[r²SCAN] Y4Lu6Te15 in C2/m, temperature: 300, carriers: electrons, doping: 19: electron mobility μe at 300 K along the second-highest-mobility axis (AMSET) = 35 cm2/V·s, relative contribution of polar optical phonons to electron scattering in the pure crystal at 300 K = 96 %, Fröhlich scattering rate for electrons in the pristine material at 300 K = 90.8 per ps, AMSET-calculated mobility at 300 K for an electron concentration of 10¹⁹ cm⁻³ = 53 cm2/V·s, σ (AMSET, ne = 10¹⁹ cm⁻³, T = 300 K) = 85 S/cm, peak n-type thermoelectric power factor S²σ at 300 K along the most favorable axis, from AMSET = 26.8 μW/(cm K²)